DFT results

Task: estimate the HSE06 result for BS in C2/m.
Answer: calculated energy gap 3.30 eV
In the lab, BS (rhombohedral (r-BS), R-3m) shows an optical gap of 3.1 eV (powder, absorption onset at 400 nm, p-type, UV-vis absorption).

Task: estimate the r2SCANh result for zinc-blende BeS in F-43m (on the r2SCAN structure).
Answer: calculated energy gap 4.17 eV
Experiment gives it a band gap of 5.5 eV.

Task: estimate the HSE06 result for Pb3Se2S in Immm.
Answer: calculated energy gap 0.73 eV

Q: What does HSE06 give for In<sub>5</sub>Y<sub>3</sub>O<sub>12</sub> in Ia-3d, #230?
A: The calculated energy gap is 3.46 eV.

Task: estimate the HSE06 result for C6H28As4N2O20Zn4 in P-1.
Answer: calculated energy gap 5.35 eV

Task: estimate the DD-r2SCANH with spin-orbit coupling result for SnGe<sub>2</sub>Si in I-42d, #122.
Answer: calculated energy gap 0.81 eV

Q: What does HSE06 give for NaScGe2O6 in C2/c?
A: The calculated energy gap is 5.63 eV.

Q: What does r2SCAN give for Al3GaN2As2 in Amm2?
A: The calculated energy gap is 0.00 eV.